Q: What does r²SCAN give for CaSc3(BO3)4 (space group R32) (remark: metallic, and in good metals electrons carry most of the heat)?
A: The bulk over shear modulus is 2.81, the longitudinal sound speed is 8.21 km/s, the transverse sound speed is 4.03 km/s, the mean sound speed is 4.53 km/s, the Debye temperature is 606 K and the minimum lattice thermal conductivity is 1.8 W/(m K).

Task: estimate the r²SCAN+SOC result for holes in CuNbS3 (space group Pnma) (remark: The undoped crystal's own electrons and holes change the coefficient by 10 μV/K or more up to 10¹⁹ per cm³ at 600 K and up to 10²⁰ at 900 K, and the second set's often at heavier doping and lower temperature too. Those values hang on the gap, and on giving electrons and holes the same relaxation time. r2SCAN usually makes a gap too narrow).
Answer: Seebeck coefficient at 600 K (doping 1e+18 per cm³) 187 μV/K, Seebeck coefficient at 600 K (doping 1e+19 per cm³) 436 μV/K, Seebeck coefficient at 600 K (doping 1e+20 per cm³) 297 μV/K and Seebeck coefficient at 600 K (doping 1e+21 per cm³) 123 μV/K

Q: What does r²SCAN give for a W3Os/a-HfSiO4 stack (remark: a learned potential made the glass)?
A: The work function of the parted electrode is 4.27 eV and the unrelaxed work of separation is 2.04 J/m².

Task: estimate the a photodiode's simulation (drift-diffusion, with HSE06's gap and AMSET on r²SCAN's bands) result for Bi12O17(CO3) (space group R3) (wavelength: 248, thickness: 2000, diameter: 50, bias: 3, gap: HSE06, bands: semilocal).
Answer: photodiode bandwidth 0.61 GHz, quantum efficiency at 248 nm 100 %, bandwidth-efficiency product 0.61 GHz and saturation current density 97.6 A/cm²

Q: What does PET-MAD-S 1.6 (machine-learned potential) give for BaYSe2F (space group P4/mmm)?
A: The lowest optical phonon at the zone centre (negative if imaginary) is 45.79 cm⁻¹.

Task: estimate the r²SCAN result for Pd8AlBi2 (space group C2/m).
Answer: mean Bader charge (Pd) -0.38 e, mean Bader charge (Al) 1.88 e and mean Bader charge (Bi) 0.57 e

Q: What does r²SCAN give for Ra2GdSbO6 (space group Fm-3m)?
A: The energy above hull is 0.0 meV/atom, the cohesive energy is 5.50 eV/atom, the density is 8.70 g/cm³ and the formation energy with spin-orbit coupling is -2.835 eV/atom.

Task: estimate the r²SCAN+rVV10 with HSE06 band edges result for R-3m RbLaS2(10-14) on F-43m ZrCoBi(100), fit 2.
Answer: valence offset (film less substrate) -2.30 eV and conduction offset (film less substrate) -0.167 eV